According to r²SCAN+rVV10, BeCu2SnTe4 (space group I-42m) has a volume of the unit cell of 425.7 Å³ and a number of formula units Z of 2.
At the DFT-r2SCAN level, NiPu2HfS5 (space group Cmc21) shows a volume of the conventional unit cell of 699.5 Å³ and a number of formula units Z of 4.
At the PET-MAD-S 1.6 (machine-learned potential) level, NbPd3 (space group Fmmm) shows a volume of the unit cell of 244.7 Å³ and a number of atoms in the cell of 16.
At the DFT-PBE level, Ca2Al2O5 (space group Ima2) shows a unit cell volume of 417.6 Å³ and a number of formula units Z of 4.
According to r²SCAN+D3(BJ), Zr2TaSe4STe (space group Cm) has a conventional cell volume of 448.7 Å³ and a number of formula units Z of 2.
At the EAM (force field) level, body-centered cubic Au shows a cell volume (2 atoms) of 33.91 Å³.
At the DFT-PBEsol level, SiSO (space group I212121) shows a unit cell volume (Z = 4) of 219.9 Å³ and a volume per atom of 18.32 Å³.
At the DFT-PBEsol level, Al3N2As (space group I-4m2) shows a cell volume V of 164.2 Å³ and a number of formula units Z of 2.
According to SevenNet-0 (machine-learned potential), TiNbO4 (space group P21/c) has a conventional cell volume of 126.1 Å³ and a number of atoms in the cell of 12.
At the DFT-HSE06 level, InB2P3 (space group P3m1) shows a conventional cell volume (6 atoms) of 95.10 Å³.
According to DFT-PBE, Li3La (space group Fm-3m) has a volume of the conventional unit cell of 416.7 Å³ and a number of atoms in the cell of 16.
According to DFT-HSE06, HgTa2O6 (space group P42/mnm) has a unit cell volume (Z = 2) of 229.1 Å³.
At the PET-MAD-S 1.6+D3(BJ) (machine-learned potential) level, Pd3Nb2S8 (space group P-3m1) shows a unit cell volume of 300.4 Å³ and a number of formula units Z of 1.
At the DFT-r2SCAN level, WRuPt4 (space group C2/m) shows a conventional cell volume of 179.0 Å³, a number of atoms in the cell of 12 and a volume per atom of 14.92 Å³.
According to rev-vdW-DF2, ZrSiC2 (space group R3m) has a conventional cell volume (hexagonal axes) of 161.2 Å³ and a number of formula units Z of 3.
At the DFT-r2SCAN level, CoNiGe (space group Pnma) shows a unit cell volume (12 atoms) of 139.3 Å³.